DFT results

Calculations on CGaTa3 (space group No. 63) with r²SCAN yield a mean net atomic charge of Ta from Bader analysis of 1.07 e, a mean net atomic charge of Ga from Bader analysis of -1.16 e and a mean net atomic charge of C from Bader analysis of -2.05 e.
With r2SCAN+rVV10, we obtain for SrYCuTe3 (space group Pnma) a mean net atomic charge of Sr from Bader analysis of 1.49 e, a mean net atomic charge of Y from Bader analysis of 1.85 e, a mean net atomic charge of Cu from Bader analysis of 0.14 e and a mean net atomic charge of Te from Bader analysis of -1.16 e.
Calculations on KSbO2 (space group C2/c) with r²SCAN yield a mean net atomic charge of K from Bader analysis of 0.85 e, a mean net atomic charge of Sb from Bader analysis of 1.81 e and a mean net atomic charge of O from Bader analysis of -1.33 e.
With r²SCAN, we obtain for GePt8Sr3 (space group No. 160) a mean net atomic charge of Sr from Bader analysis of 1.40 e, a mean net atomic charge of Pt from Bader analysis of -0.58 e and a mean net atomic charge of Ge from Bader analysis of 0.40 e.
Calculations on F5GeIn (space group No. 71) with r²SCAN yield a mean net atomic charge of In from Bader analysis of 2.22 e, a mean net atomic charge of Ge from Bader analysis of 1.61 e and a mean net atomic charge of F from Bader analysis of -0.77 e.
With r2SCAN+rVV10, we obtain for KTlHfCl6 (space group P-31c) a mean net atomic charge of K from Bader analysis of 0.87 e, a mean net atomic charge of Tl from Bader analysis of 0.80 e, a mean net atomic charge of Hf from Bader analysis of 2.51 e and a mean net atomic charge of Cl from Bader analysis of -0.70 e.
With r²SCAN, we obtain for BBiHf2 (space group No. 166) a mean net atomic charge of Hf from Bader analysis of 1.58 e, a mean net atomic charge of B from Bader analysis of -2.24 e and a mean net atomic charge of Bi from Bader analysis of -0.91 e.
Calculations on Ir2NbV5 (space group No. 115) with r²SCAN yield a mean net atomic charge of Nb from Bader analysis of 0.76 e, a mean net atomic charge of V from Bader analysis of 0.80 e and a mean net atomic charge of Ir from Bader analysis of -2.38 e.
Calculations on CN2V6 (space group No. 136) with r²SCAN yield a mean net atomic charge of V from Bader analysis of 0.95 e, a mean net atomic charge of C from Bader analysis of -2.03 e and a mean net atomic charge of N from Bader analysis of -1.85 e.
With r2SCAN+rVV10, we obtain for KAgTiSe3 (space group P21/m) a mean net atomic charge of K from Bader analysis of 0.81 e, a mean net atomic charge of Ag from Bader analysis of 0.17 e, a mean net atomic charge of Ti from Bader analysis of 1.73 e and a mean net atomic charge of Se from Bader analysis of -0.91 e.
With r²SCAN, we obtain for Co3Ge5Sm2 (space group No. 72) a mean net atomic charge of Sm from Bader analysis of 1.55 e, a mean net atomic charge of Co from Bader analysis of -0.37 e and a mean net atomic charge of Ge from Bader analysis of -0.39 e.
Calculations on Cs2TlYCl6 (space group P21/c) with r2SCAN+rVV10 yield a mean net atomic charge of Cs from Bader analysis of 0.88 e, a mean net atomic charge of Tl from Bader analysis of 0.75 e, a mean net atomic charge of Y from Bader analysis of 2.17 e and a mean net atomic charge of Cl from Bader analysis of -0.78 e.